Calculated properties

* Ca1 Rb2 Se4 U1 (P2/m): r²SCAN+rVV10 shortest U–Se distance 2.80 Å, shortest Ca–Se distance 2.96 Å, shortest Rb–Se distance 3.36 Å
* Ge1 Zr2 (P-62m): r2SCAN shortest Zr–Ge distance 2.70 Å
* YMgAg4Al2 (R-3m): r2SCAN shortest Mg–Ag distance 2.65 Å, shortest Ag–Al distance 2.70 Å, shortest Y–Ag distance 3.03 Å
* Ag2 La2 Y1 (P4/mbm): r2SCAN shortest Ag–Ag distance 3.00 Å, shortest La–Ag distance 3.17 Å, shortest Y–Ag distance 3.39 Å
* Al6 O1 Zr10 (P-31m): r2SCAN shortest Zr–O distance 2.36 Å, shortest Zr–Zr distance 2.79 Å, shortest Zr–Al distance 2.87 Å
* Ce1 Cs2 Np3 O12 (R-3m): r2SCAN shortest Np–O distance 1.98 Å, shortest Ce–O distance 2.24 Å, shortest Cs–O distance 3.44 Å
* BaAg2GeSe2S2 (C2): r²SCAN+rVV10 shortest Ge–S distance 2.22 Å, shortest Ge–Se distance 2.36 Å, shortest Ag–S distance 2.52 Å, shortest Ag–Se distance 2.55 Å, shortest Ba–S distance 3.29 Å
* Ag1 Br3 Mg1 (P-31m): r²SCAN+rVV10 shortest Ag–Br distance 2.59 Å, shortest Mg–Br distance 2.68 Å
* Ag3 Cl8 Cu1 Na3 (C2/m): r²SCAN+U shortest Cu–Cl distance 2.33 Å, shortest Ag–Cl distance 2.70 Å, shortest Na–Cl distance 2.74 Å
* Au3 In1 (P6_3/mmc): r2SCAN shortest Au–Au distance 2.91 Å, shortest Au–In distance 2.92 Å
* Ho2 Se6 Tl3 Tm1 (C2/m): r²SCAN+rVV10 shortest Tm–Se distance 2.83 Å, shortest Ho–Se distance 2.84 Å, shortest Tl–Se distance 3.28 Å
* S2 Te3 Y6 Zn1 (C2/m): r²SCAN+rVV10 shortest Y–Zn distance 2.80 Å, shortest Y–S distance 2.82 Å, shortest Y–Te distance 3.09 Å
* Ce2GdRu2 (C2/c): r2SCAN shortest Ce–Ru distance 2.29 Å, shortest Gd–Ru distance 3.06 Å
* CoSn3 (I41/acd): r2SCAN shortest Co–Sn distance 2.70 Å
* Ca6 Co3 O12 Rh1 (P-1): r²SCAN+U shortest Co–O distance 1.92 Å, shortest Rh–O distance 1.94 Å, shortest Ca–O distance 2.32 Å
* Al3 Hf2 N3 Sc4 (C2/c): r2SCAN shortest Hf–N distance 2.19 Å, shortest Sc–N distance 2.24 Å, shortest Hf–Al distance 2.96 Å
* Ca1 F6 Ni1 Rb2 (Fm-3m): r²SCAN+U shortest Ni–F distance 2.02 Å, shortest Ca–F distance 2.23 Å, shortest Rb–F distance 3.01 Å
* Fe1 Ge2 Zr2 (C2/m): r2SCAN shortest Fe–Ge distance 2.34 Å, shortest Zr–Ge distance 2.76 Å
* Al1 Ga3 Ir1 Sr1 (Pmma): r2SCAN shortest Ir–Al distance 2.36 Å, shortest Ir–Ga distance 2.63 Å, shortest Sr–Ir distance 3.12 Å
* Co1 Fe1 P1 (Pnma): r2SCAN shortest Co–P distance 2.13 Å, shortest Fe–P distance 2.25 Å
* Na1 S2 Tm1 (R-3m): r2SCAN shortest Tm–S distance 2.70 Å, shortest Na–S distance 2.90 Å
* B1 F3 H2 O1 (P2_1/c): r²SCAN+rVV10 shortest H–O distance 0.98 Å, shortest B–F distance 1.37 Å
* Li2 Mn1 O8 Ra1 V2 (P-3): r²SCAN+U shortest V–O distance 1.70 Å, shortest Li–O distance 1.97 Å, shortest Mn–O distance 2.18 Å, shortest Ra–O distance 2.91 Å
* Sc4GeSe3 (I4/mmm): r2SCAN shortest Sc–Ge distance 2.64 Å, shortest Sc–Se distance 2.73 Å